DFT results

ScMg2Al (Pmmm) | r2SCAN | resistivity times mean free path along worst axis: 19.8 ×10⁻¹⁶ Ω m²
Sr₄Mg₃Al (P4/mmm, no. 123) | SevenNet-0 (machine-learned potential) | shear modulus (Hill average): 8.27 GPa | Young's modulus (Hill average): 21.87 GPa | elastic constant C11: 25.99 GPa | elastic constant C12: 18.04 GPa | elastic constant C13: 18.00 GPa | elastic constant C33: 24.31 GPa
B19 WIr, +1.5% biaxial strain in the (100) plane, other dimensions held | SCAN | density of states within about 0.2 eV of the Fermi level: 0.589 states/eV per atom | mean Fermi velocity: 5.853 10⁵ m/s | energy relative to the unstrained cell: 17.06 meV/atom | mean in-plane stress, positive in tension: 12.58 GPa
Ba₂Ag₂TeSeF₂ (P4mm, no. 99) | r2SCAN (remark: signs depend on the cell's orientation) | piezoelectric strain coefficient (d15): 0.9 pC/N | piezoelectric strain coefficient (d31): -0.9 pC/N | piezoelectric strain coefficient (d33): 1.4 pC/N
TiVO₄ (Pmn2₁, no. 31) | r2SCAN+U shifted to the HSE06 gap | computed onset above band gap: 0.33 eV | onset of direct absorption at 10 per μm: 2.85 eV | direct absorption at 589 nm: 0.00 per μm | efficiency of an ideal solar cell 0.5 μm thick by direct absorption: 5.9 %
Y₈Sb₃AsTe₄ (R3̄m, no. 166), 121Sb Mössbauer parameters | r2SCAN+rVV10 | isomer shift against InSb (Sb): 1.71 mm/s | quadrupole coupling (Sb): -0.55 mm/s | field gradient Vzz (Sb): 1.25 ×10²¹ V/m² | field gradient's asymmetry (Sb): 0.71
RbMnAs (P4/nmm) | r2SCAN+rVV10 | mean electron mass: 0.31 electron masses
HfAsS (Immm) | r2SCAN | permittivity at 633 nm (ε1): 16 | permittivity at 633 nm (ε2): 16
Rb₅CmO₄ (Pmmn, no. 59) | r2SCAN+rVV10 shifted to the HSE06 gap | refractive index at 589 nm (along a): 1.78 | refractive index at 589 nm (along b): 1.78 | refractive index at 589 nm (along c): 1.76
Si(110) grown on YAlO₃(100), coincidence cell 2 | r2SCAN+rVV10 with HSE06 band edges | valence offset (film less substrate): 4.83 eV | conduction offset (film less substrate): -1.41 eV
Cu₃Au₂ (C2/m, no. 12) | r2SCAN | interband ε2 (0.5 eV): 67 | interband ε2 (0.75 eV): 29 | interband ε2 (1 eV): 10 | interband ε2 (1.25 eV): 4.8 | interband ε2 (1.5 eV): 2.8 | interband ε2 (2 eV): 8.4
PaCo₅P₂ (Immm, no. 71) | r2SCAN | electrons per atom (filled shells, P 3p): 3.5 | band centre from the Fermi level (filled shells, P 3p): -5.63 eV
W (Pm-3n) | r2SCAN | density of states within about 0.4 eV of the Fermi level: 0.384 states/eV per atom
Sr₃Ga₃Ge₂TaO₁₄ (P321, no. 150) | r2SCAN (remark: signs depend on the cell's orientation) | electrons' part of the Pockels coefficient (r11): 0.39 pm/V | electrons' part of the Pockels coefficient (r41): 0.00 pm/V
Ba₄PdAs₂ (001) (I4̄2d, no. 122) | r2SCAN+rVV10 | surface energy: 0.69 J/m²
RaSrI4 (R-3m) | r2SCAN+rVV10 | energy above hull: 53 meV/atom | cohesive energy: 3.53 eV/atom | density: 4.95 g/cm³ | formation energy with spin-orbit coupling: -1.935 eV/atom
Gd2PuO6 (P-3m1) | r2SCAN | magnetisation: 1.59 T
Y₆GeSi₂S₃ (C2/m, no. 12) | r2SCAN | permittivity at 633 nm (ε1): 4.0 | permittivity at 633 nm (ε2): 9.6
57R-SiC | r2SCAN | mean longitudinal polar phonon: 121 meV
Tl2LiTiCl6 (P-3m1) | HSE06 | energy of formation: -1.61 eV per atom
Y₂PdPt (P4/mmm, no. 123) | r2SCAN | resistivity times mean free path along worst axis: 9.62 ×10⁻¹⁶ Ω m²
chalcopyrite CuFeS₂ | r2SCAN | nearest neighbours (Fe–S): 2.26 Å | nearest neighbours (Cu–S): 2.28 Å
15R-ZnS (R3m, no. 160), +1.5% shear strain between [1-100] and [11-20] | PBEsol | mean electron mass: 0.17 electron masses [experimental value: unstrained ZnS (phase not stated): electron mass = 0.27 m_e (300 K, zincblende and wurtzite not distinguished)]
Ca₄Ag₃Al (Pmm2, no. 25) | r2SCAN | interband ε2 (3 eV): 3.3 | interband ε2 (5 eV): 3.2